DFT results

The (001) surface plane of Ag3Al [C2/c] (11.7 Å thick layer) was studied in r2SCAN+D3(BJ), where its workfunction equals 4.65 eV.